Mg (0001)/CuScO2 (11-20) interface, lattice match 3 by r2SCAN+rVV10 (remark: this method failed a lab check: work of separation) -> work of interfacial separation 0.931 J m-2
Y4GaC2Bi (P-6m2) by DFT (r2SCAN) -> CIE L* 75, CIELAB a* 1, b* 10, CIELAB chroma 10
amorphous In0.06Sb0.13Se0.81 by r2SCAN+rVV10 (remark: a learned potential made the glass; this method failed its lab check; its conductivities tend to be low) -> harmonic (Allen-Feldman) thermal conductivity at 100 K 0.129 W m⁻¹ K⁻¹, harmonic (Allen-Feldman) thermal conductivity at 150 K 0.135 W m⁻¹ K⁻¹, harmonic (Allen-Feldman) thermal conductivity at 200 K 0.138 W m⁻¹ K⁻¹, harmonic (Allen-Feldman) thermal conductivity at 250 K 0.139 W m⁻¹ K⁻¹, harmonic (Allen-Feldman) thermal conductivity at 400 K 0.140 W m⁻¹ K⁻¹, harmonic (Allen-Feldman) thermal conductivity at 500 K 0.141 W m⁻¹ K⁻¹
MnPtY (Pmma), with the lattice vectors of YNiMn by OFR2 -> theoretical electronic band gap 0.00 eV